Computed values

At the DFT-r2SCAN level, MnPt3 in P6_3/mmc shows a formation energy per atom of -0.44 eV per atom.

At the r2SCAN with HSE06 band edges level, Zr3Ir in contact with ZnO(000-1) (remark: this method failed its lab check) shows an electron Schottky barrier of -0.24 eV and a hole Schottky barrier of 2.73 eV.

According to r2SCAN+rVV10, GdPuH2I4 in P-6m2 has a ΔE_hull of 0.0 meV atom⁻¹, a cohesive energy of the solid of 3.61 eV per atom and a ρ of 6.91 g/cc.

According to DFT-r2SCAN, Co3PtN in Pm-3m has an a of 3.790 Å, a ρ of 11.77 g/cc, an average distance from each atom to its closest neighbor of 2.052 Å, a shortest bond length from Co to its first coordination sphere of 1.895 Å and a maximum distance from Co to its first-shell neighbors of 1.895 Å.